{"compound": "orthorhombic Al4BaS7", "space_group": "Pmn21", "system": "vacancy on the Al sublattice, Wyck. 4b, frac. coords. 0.25 0.18 0.42", "method": "r2SCAN with HSE06 band edges", "zero-phonon line (ZPL) for electron capture at q = -2 [eV]": 2.37, "relaxation energy E_rel (electron capture, initial charge -2) [eV]": 0.52, "average phonon energy for electron capture in charge state -2 [meV]": 38, "Huang–Rhys factor S (lower bound, electron capture, q = -2)": 13.8, "classical ΔEb for nonradiative electron capture at charge -2 [eV]": 1.63, "luminescence peak if a centre of charge -2 captures an electron radiatively [eV]": 1.85}
{"compound": "rhombohedral Li2NbO6Ta", "space_group": "R3", "system": "vacancy on the O sublattice, Wyck. 9b, frac. coords. 0.05 0.34 0.78", "method": "DD-RSH-CAM", "remark": "further charges may be stable", "no-phonon line energy for hole trapping by the defect in charge state +1 [eV]": 5.07, "relaxation energy for hole capture in charge state +1 [eV]": 1.12, "average phonon energy ⟨ħω⟩ for hole trapping at a defect of charge +1 [meV]": 64, "lower bound to the Huang-Rhys S factor for hole capture at a centre in charge state +1": 17.4, "classical energy barrier for hole capture by multiphonon emission at charge +1 [eV]": 3.50, "peak photon energy emitted if hole capture by the +1 charge state is radiative [eV]": 3.96}
{"compound": "monoclinic Ba2O3Zn", "space_group": "C2/c", "system": "N-on-O substitution, at (0, 0.41, 0.25) on a 4e lattice site", "method": "r2SCAN with HSE06 band edges", "zero-phonon line (ZPL) for electron capture at q = 0 [eV]": 2.32, "relaxation energy E_rel (electron capture, initial charge 0) [eV]": 0.70, "average phonon energy for electron capture in charge state 0 [meV]": 45, "Huang–Rhys factor S (lower bound, electron capture, q = 0)": 15.5, "classical ΔEb for nonradiative electron capture at charge 0 [eV]": 0.95, "luminescence peak if a centre of charge 0 captures an electron radiatively [eV]": 1.63}
{"compound": "wolframite-type gallium orthotantalate", "space_group": "P2/c", "system": "Mg-on-Ga substitution", "method": "r2SCAN with HSE06 band edges", "zero-phonon line (ZPL) for electron capture at q = 0 [eV]": 4.22, "relaxation energy E_rel (electron capture, initial charge 0) [eV]": 1.27, "average phonon energy for electron capture in charge state 0 [meV]": 57, "Huang–Rhys factor S (lower bound, electron capture, q = 0)": 22.2, "classical ΔEb for nonradiative electron capture at charge 0 [eV]": 1.72, "luminescence peak if a centre of charge 0 captures an electron radiatively [eV]": 2.96}